First-principles data

DFT (r2SCAN) run on hexagonal WO3 (space group P6/mmm), Ti substituting for W, 16.7% Ti (remark: doubtful) finished: net spin moment of the cell = 2 μB, largest spin moment on one atom = 0.227 μB
DFT-PBEsol run on orthorhombic ordered In0.75Al0.25P0.75As0.25 (space group Pmm2), neutral arsenic vacancy, supercell of 32 atoms (remark: doubtful: the moment doesn't fit the electron count, so bands are partly filled on this k-mesh) finished: net spin moment of the cell = 0.695 μB, largest spin moment on one atom = 0.040 μB
DFT (r2SCAN) run on Sc2GaAl2N5 (space group R3m), neutral Al vacancy (site 1 of 2), 40-atom cell (remark: doubtful) finished: net spin moment of the cell = 2.969 μB, largest spin moment on one atom = 0.477 μB
GAM run on rhombohedral manganese fluorotitanate (space group R-3), neutral fluorine vacancy, supercell of 32 atoms finished: net spin moment of the cell = 21 μB, largest spin moment on one atom = 4.610 μB
DFT (r2SCAN) run on α-dilithium oxide, selenium atom occupying a lithium lattice site, 1/16 substitution finished: net spin moment of the cell = 1 μB, largest spin moment on one atom = 0.258 μB
DFT-PBEsol run on rhombohedral ordered CoGe0.5Si0.5 (space group R3), neutral germanium vacancy (site 2 of 2), supercell of 32 atoms (remark: doubtful: the moment doesn't fit the electron count, so bands are partly filled on this k-mesh) finished: net spin moment of the cell = 3.792 μB, largest spin moment on one atom = 0.399 μB
DFT (r2SCAN) run on WN2 (space group Fd-3m), Ta substituting for W, 1 in 8 (remark: doubtful) finished: net spin moment of the cell = 0.184 μB, largest spin moment on one atom = 0.019 μB
TASK run on triclinic Cs1 H1 Se1 (space group P-1), neutral hydrogen self-interstitial, supercell of 36 atoms finished: net spin moment of the cell = 1 μB, largest spin moment on one atom = 0.420 μB
DFT (r2SCAN) run on trigonal ordered In0.875Al0.125N (space group P3m1), neutral indium vacancy (site 3 of 7), supercell of 48 atoms finished: net spin moment of the cell = 3 μB, largest spin moment on one atom = 0.586 μB
DFT (LDA) run on β-Al2TiO5 (space group Cmcm), Cr substituting for Al, 12.5% Cr finished: net spin moment of the cell = 3 μB, largest spin moment on one atom = 2.869 μB
HISS run on famatinite (Cu3SbS4), manganese atom occupying an antimony lattice site, 1/4 substitution finished: net spin moment of the cell = 2.032 μB, largest spin moment on one atom = 4.048 μB
DFT-PBEsol run on trigonal ordered Mg0.375Zn0.625S (space group P3m1), phosphorus atom occupying a sulfur lattice site (site 5 of 8), 1/24 substitution finished: net spin moment of the cell = 1 μB, largest spin moment on one atom = 0.428 μB
PBEsol+U run on tetragonal lanthanum orthovanadate (space group I41/amd), hydrogen atom occupying an oxygen lattice site, H doping level: 12.5% finished: net spin moment of the cell = 1 μB, largest spin moment on one atom = 0.979 μB
DFT (LDA) run on orthorhombic Br1 Cl1 Ge1 (space group Pmn21), gold atom occupying a germanium lattice site, 1/8 substitution (remark: doubtful) finished: net spin moment of the cell = 0.000 μB, largest spin moment on one atom = 0.000 μB